## Cu2 Mg3 (space group #164)
r²SCAN results
unscreened plasma energy of free electrons: 7.20 eV
lowest plasmon: 11.19 eV
plasmonic quality −ε1/ε2 at 633 nm: 0.97
sunlight absorbed by an opaque piece: 24 %
daylight through a 10 nm film: 29 %
width of hyperbolic range: 0.00 eV

## Al1 In1 O4 Zn1 (space group #63), oxygen monovacancy, 8g (0.24, 0.51, 0.25), in the defect's most favourable growth limit
r2SCAN with HSE06 band edges results
remark: further charges may be stable
formation energy with Fermi level in mid gap: 1.29 eV

## Cd1 S4 Tm2 (space group #227)
r²SCAN results
rms displacement along one axis at 0 K (Tm): 0.036 Å
rms displacement along one axis at 0 K (Cd): 0.043 Å
rms displacement along one axis at 0 K (S): 0.051 Å

## Ag2 Au3 Ge1 (space group #11)
r²SCAN results
absorption of a small sphere in water (400 to 700 nm): 14 μm²/μm³
absorption of a small sphere in water (700 to 1350 nm): 4.0 μm²/μm³

## Al2 N1 P1 (space group #31), under 6 GPa pressure
LDA results
volume: 13.6 Å³/atom

## Ge1 Pd1 S2 Se1 (space group #12), antimony dopant on a germanium site
r2SCAN+rVV10 with HSE06 band edges results
emission width at 300 K (hole capture at charge 0): 0.33 eV

## TiAl3(101) (I4/mmm) grown on Mg2Sn(110) (Fm-3m)
r2SCAN+rVV10 results
remark: this method failed a lab check: work of separation
work of separation: 1.88 J/m²

## Mn2 S4 V1 (space group #2), 600 K
r²SCAN results
frequency below which heat is carried (50%): 60 cm-1
frequency below which heat is carried (90%): 148 cm-1

## ordered Ge0.75Si0.25 (space group #187)
PBEsol results
energy of formation: 0.02 eV/atom

## Co1 Fe1 P2 (space group #26)
r²SCAN results
remark: metallic, and in good metals electrons carry most of the heat
bulk over shear modulus: 1.45
longitudinal sound speed: 7.78 km/s
transverse sound speed: 4.66 km/s
mean sound speed: 5.15 km/s
Debye temperature: 685 K
minimum lattice thermal conductivity: 1.9 W/(m K)

## C2 Ga1 Nb3 (space group #194)
r²SCAN results
reflectance (450 nm): 53 %
reflectance (550 nm): 61 %
reflectance (633 nm): 63 %
reflectance (650 nm): 64 %

## Ag1 Pd1 Zn5 (space group #74)
r²SCAN results
plasma frequency: 5.78 eV
rms Fermi velocity: 8.41 ×10⁵ m/s
resistivity times mean free path: 13.4 ×10⁻¹⁶ Ω m²
lowest plasma frequency: 5.02 eV
highest plasma frequency: 6.37 eV
resistivity times mean free path along best axis: 11.3 ×10⁻¹⁶ Ω m²

## Cu2 Hg1 S3 Se1 Sn1 (space group #8), fluorine dopant on a selenium site
HSE06 results
transition level above valence band (+1/0): 0.62 eV
transition level below conduction band (+1/0): 0.00 eV

## As1 Ba4 Cl2 P1 (space group #10)
r2SCAN+rVV10 results
nearest neighbours (Ba–P): 3.18 Å
nearest neighbours (Ba–As): 3.21 Å
nearest neighbours (Ba–Cl): 3.36 Å

## Nb4 Sb2 Si1 (space group #140)
r²SCAN results
interband ε2 (3 eV): 17
interband ε2 (5 eV): 12

## amorphous Zr62Ti27Y11 oxide
r2SCAN+rVV10 results
remark: a learned potential made the glass
density: 5.142 g/cm³
Young's modulus: 138.118 GPa
mean coordination of the cations: 6.414
mean bond length: 2.117 Å
formation energy: -3.603 eV/atom

## wurtzite-stannite Cu2HgSiSe4
r2SCAN shifted to the HSE06 gap results
refractive index at long wavelengths: 2.96
electronic permittivity: 8.78
refractive index at 589 nm: 3.23
birefringence at long wavelengths: 0.075
birefringence at 589 nm: 0.028
onset of direct absorption at 1 per μm: 1.12 eV

## Al12 Ga1 Mg16 (space group #160)
r²SCAN results
plasma frequency: 3.98 eV
rms Fermi velocity: 6.22 ×10⁵ m/s
resistivity times mean free path: 21.4 ×10⁻¹⁶ Ω m²
lowest plasma frequency: 3.77 eV
highest plasma frequency: 4.08 eV
resistivity times mean free path along best axis: 20.6 ×10⁻¹⁶ Ω m²

## Ga1 N3 Ra3 (space group #176)
r2SCAN+rVV10 results
field gradient Vzz (Ra): 44.6 ×10²¹ V/m²
field gradient's asymmetry (Ra): 0.06
field gradient Vzz (Ga): 19.1 ×10²¹ V/m²
field gradient's asymmetry (Ga): 0.00
quadrupole coupling size (Ga): 78.9 MHz
highest NQR line (Ga): 39.4 MHz

## TmNi3Ga2 (space group P6/mmm)
r²SCAN results
remark: 4f moments left out
net moment: 0.00 μB/atom

## Ba4 O6 Pd1 (space group #167)
r2SCAN + spin-orbit coupling results
undoped Seebeck coefficient (a, 900 K): 369 μV/K
undoped Seebeck coefficient (c, 900 K): 515 μV/K

## F7 H12 N5 O1 Ru1 Si1 (space group #7)
r2SCAN+rVV10 shifted to the HSE06 gap results
refractive index at long wavelengths: 1.65
electronic permittivity: 2.72
refractive index at 589 nm: 1.68
birefringence at long wavelengths: 0.335
birefringence at 589 nm: 0.382
Abbe number: 29

## C18H32CuN2O16 (space group #2)
r2SCAN+rVV10 results
other spins edge below the valence band top: 0.40 eV
other spins edge above the conduction band bottom: 0.68 eV

## Ho2Be2GeO7 (space group P-421m)
r²SCAN results
remark: 4f levels left out
energy above hull: 0.0 meV/atom
density: 6.86 g/cm³

## Gd1 Pd1 (space group #63)
r²SCAN results
permittivity at 633 nm (ε1): 0.52
permittivity at 633 nm (ε2): 16

## Mn5 O8 (space group #166)
r2SCAN+U results
energy above competing phases: 4 meV/atom

## Mg3 Mo1 O6 (space group #148)
an optimally tuned hybrid (PBE-based, with a spin-orbit correction) results
computed excess of the least direct gap over the band gap, by the optimally tuned hybrid: 0.12 eV

## Ge1 O3 Ti1 (space group #99), using the GeZrO3 cell parameters
HSE06 results
computed band gap: 2.87 eV

## Y(HCO2)3 (space group #160)
r2SCAN shifted to the HSE06 gap results
refractive index at 589 nm (across c): 1.73
refractive index at 589 nm (along c): 1.71

## Am2 Ba1 Mn1 S5 (space group #140)
r²SCAN results
computed band gap with spin-orbit coupling: 0.00 eV

## Y2Co2SnSiC (space group Cm)
r²SCAN results
sizes of spin moments (with spin-orbit coupling, Co): 0.73 μB

## Ce(001) bonded to La-terminated X1 oxyorthosilicate-structured La2SiO5(010)
r2SCAN+rVV10 with HSE06 band edges results
electron barrier: 1.60 eV